DFT (r2SCAN) gives KNaLaTaO₅ (space group P4/nmm, No. 129) a S_vib(50 K) of 20.7 J/(mol K), a S_vib(100 K) of 67.5 J/(mol K), a S_vib(200 K) of 154.8 J/(mol K), a S_vib(298 K) of 222.3 J/(mol K), a S_vib(600 K) of 361.8 J/(mol K) and a S_vib(1000 K) of 472.5 J/(mol K).
DFT (r2SCAN) predicts that Sc₆GaAs₂S₃ (space group C2/m, No. 12) has an energy above the convex hull of 43 meV atom⁻¹, an E_coh per atom of 5.15 eV per atom, an electronic DOS g(E_F) of 0.28 per eV per atom, a bare Sommerfeld coefficient of 7.9 mJ/(mol K²) and a ρ_calc of 4.21 g/cc.